triclinic C$_{28}$H$_{22}$CuN$_4$O$_6$ (P$\bar{1}$, no. 2) by r²SCAN+rVV10 → electron density-of-states effective mass 13 m_e, 300 K effective density of conduction-band states N$_C$ 1.1e+21 per cm³, E(next same-spin CB) − E(lowest CB) 0.02 eV, exchange splitting between the conduction band minima of the two spin channels 0.01 eV, DOS effective mass m*$_{DOS}$ (holes) 9.2 m_e, effective valence band density of states (300 K) 7e+20 per cm³
monoclinic Sr$_3$PoO$_6$ (P2$_1$/c, no. 14) by r²SCAN → electron density-of-states effective mass 1.0 m_e, 300 K effective density of conduction-band states N$_C$ 2.6e+19 per cm³, energy separation to the next conduction band 0.00 eV, valence-band hole effective mass 4.6 m_e, DOS effective mass m*$_{DOS}$ (holes) 10 m_e, effective valence band density of states (300 K) 8.1e+20 per cm³
monoclinic Rb$_2$Ce$_2$PaSe$_6$ (C2/m, no. 12) by r²SCAN+rVV10 → electron density-of-states effective mass 17 m_e, 300 K effective density of conduction-band states N$_C$ 1.7e+21 per cm³, E(next same-spin CB) − E(lowest CB) 0.00 eV, exchange splitting between the conduction band minima of the two spin channels 0.14 eV, DOS effective mass m*$_{DOS}$ (holes) 14 m_e, effective valence band density of states (300 K) 1.3e+21 per cm³
monoclinic AgBiMoO$_5$ (C2/c, no. 15) by r²SCAN → electron density-of-states effective mass 0.96 m_e, 300 K effective density of conduction-band states N$_C$ 2.4e+19 per cm³, energy separation to the next conduction band 0.37 eV, valence-band hole effective mass 0.48 m_e, DOS effective mass m*$_{DOS}$ (holes) 3.4 m_e, effective valence band density of states (300 K) 1.5e+20 per cm³